Calculated properties

compound	space group	method	result
rhombohedral ScInGaAlO6	R3	r2SCAN meta-GGA	unit cell volume (hexagonal axes) 309.7 Å³; number of formula units Z 3; volume per atom 10.32 Å³
Na2CdSe2	C2/c	HSE06 hybrid DFT	unit cell volume 551.6 Å³; number of formula units Z 4